{"compound": "Ti4PdBi2", "space_group": "I4/mcm", "method": "r2SCAN meta-GGA", "nearest-neighbour Pd–Pd distance [Å]": 2.53, "distance between the nearest titanium and palladium atoms [Å]": 2.70, "distance between the nearest titanium and bismuth atoms [Å]": 2.89}
{"compound": "GeN2I2", "space_group": "C2/m", "method": "r2SCAN+rVV10", "nearest-neighbour N–N distance [Å]": 1.09, "distance between the nearest germanium and iodine atoms [Å]": 3.00}
{"compound": "Mn5Rh6In", "space_group": "Immm", "method": "r2SCAN meta-GGA", "distance between the nearest manganese and rhodium atoms [Å]": 2.61, "distance between the nearest rhodium and indium atoms [Å]": 2.69}
{"compound": "Tl2RuW3O12", "space_group": "C2/m", "method": "r2SCAN meta-GGA", "distance between the nearest tungsten and oxygen atoms [Å]": 1.87, "distance between the nearest ruthenium and oxygen atoms [Å]": 1.95, "distance between the nearest thallium and oxygen atoms [Å]": 2.88}
{"compound": "BaTaRuAs2", "space_group": "I-4m2", "method": "r2SCAN meta-GGA", "distance between the nearest ruthenium and arsenic atoms [Å]": 2.57, "distance between the nearest tantalum and arsenic atoms [Å]": 2.57, "distance between the nearest barium and arsenic atoms [Å]": 3.40}
{"compound": "CaMg6NiO8", "space_group": "P4/mmm", "method": "r2SCAN+U", "distance between the nearest magnesium and oxygen atoms [Å]": 2.01, "distance between the nearest nickel and oxygen atoms [Å]": 2.14, "distance between the nearest calcium and oxygen atoms [Å]": 2.16}
{"compound": "V2Ru3In", "space_group": "P4/mmm", "method": "r2SCAN meta-GGA", "distance between the nearest vanadium and ruthenium atoms [Å]": 2.51, "distance between the nearest ruthenium and indium atoms [Å]": 2.87}
{"compound": "K2Cu2Br5", "space_group": "Ima2", "method": "r2SCAN+rVV10", "distance between the nearest copper and bromine atoms [Å]": 2.40, "distance between the nearest potassium and bromine atoms [Å]": 3.16}
{"compound": "Cs2NaYBr6", "space_group": "P21/c", "method": "r2SCAN+rVV10", "distance between the nearest yttrium and bromine atoms [Å]": 2.77, "distance between the nearest sodium and bromine atoms [Å]": 2.85, "distance between the nearest cesium and bromine atoms [Å]": 3.76}
{"compound": "SrCoP2O7", "space_group": "P2_1/c", "method": "r2SCAN+U", "distance between the nearest phosphorus and oxygen atoms [Å]": 1.51, "distance between the nearest cobalt and oxygen atoms [Å]": 1.99, "distance between the nearest strontium and oxygen atoms [Å]": 2.51}
{"compound": "Bi2CoPdO6", "space_group": "P2_1/c", "method": "r2SCAN+U", "distance between the nearest palladium and oxygen atoms [Å]": 2.02, "distance between the nearest cobalt and oxygen atoms [Å]": 2.07, "distance between the nearest bismuth and oxygen atoms [Å]": 2.29}
{"compound": "SrPd2Ag", "space_group": "R-3m", "method": "r2SCAN meta-GGA", "distance between the nearest palladium and silver atoms [Å]": 2.76, "distance between the nearest strontium and palladium atoms [Å]": 3.15, "distance between the nearest strontium and silver atoms [Å]": 3.23}